Crystal & Space group & Case & Method & Remark & Result \\
\hline
Ge1 Mn3 Sn2 & P6/mmm & (10$\bar{1}$0) surface, outermost layer a half-occupied layer of MnGe, subsurface Sn & r²SCAN & - & workfunction 4.44 eV \\
Ti2RhPdAl2 & P-6m2 & - & r²SCAN & - & ħω_p (intraband, unscreened) 3.37 eV; smallest eigenvalue of the unscreened plasma frequency tensor 3.26 eV; ħω of the lowest plasmon 17.82 eV; plasmonic FOM (−Re ε/Im ε) at 633 nm 0.28; opaque-surface solar absorptance α$_{sol}$ 39 %; visible transmittance T$_{vis}$ at a film thickness of 10 nm 24 % \\
Al1 As2 Ga1 In4 Sb4 & C222 & - & r²SCAN & - & N(E) within ~0.4 eV of E$_{F}$ 0.389 states/eV per atom \\
Co1 Mg2 O8 V2 & Cmce & - & r²SCAN+U & - & mean vibrational wavenumber of the Mg sublattice 316 cm⁻¹; mean vibrational wavenumber of the Co sublattice 200 cm⁻¹; mean vibrational wavenumber of the V sublattice 416 cm⁻¹; mean vibrational wavenumber of the O sublattice 454 cm⁻¹ \\
Hg2 Mg1 Pb1 S3 Te1 & P1 & - & r²SCAN & - & formation energy from the elements -0.58 eV/atom \\
Ag1 La3 Se7 Si1 & P6$_{3}$ & $\mathrm{V_{Si}}$ & r²SCAN with HSE06 band edges & - & zero-phonon line (ZPL) for hole capture at q = -1 1.37 eV; E$_{rel}$ (h⁺ capture at q = -1) 0.97 eV; average phonon energy ⟨ħω⟩ for hole trapping at a defect of charge -1 6 meV; lower limit of the Huang-Rhys parameter for hole capture at q = -1 175.3; classical hole capture barrier (q = -1) 0.04 eV \\
CdV2O(PO4)2 & Pnma & - & r²SCAN+U & - & Curie point 30 K; T$_{MFA}$ 130 K; θ$_{CW}$ 128 K; magnon bandwidth 53 meV; quadratic spin-wave dispersion coefficient 15 meV Å²; exchange stiffness constant A$_{ex}$ 0.14 pJ/m \\
B8 Nb1 V1 & C2/m & - & LDA+SOC & - & N(E) within ~0.2 eV of E$_{F}$ 0.326 states/eV per atom \\
β-Si3N4 & P63/m & Al on Si's site next to B on Si's site & HSE & - & E$_{b}$ (positive if bound) for E$_{F}$ = E$_{v}$ + E$_{g}$/2 -0.56 eV; E$_{b}$ (positive if bound) for n-type limit, E$_{F}$ = E$_{c}$ -0.56 eV; E$_{b}$ (positive if bound) for neutral pair from neutral constituents 0.84 eV \\
As5 B1 Ga2 In2 & R3m & (11$\bar{2}$0) surface, 6.0 Å slab & GGA-PBEsol & - & conduction band minimum below the vacuum level 4.50 eV \\
SnH4 & C2/c & at 3 GPa & optPBE-vdW & without LO-TO splitting & top zone-centre optical mode 1911 cm⁻¹ \\
LiAuSc6I12 & R-3 & - & r²SCAN+rVV10 & - & mean atomic volume 32.5 A^3/atom \\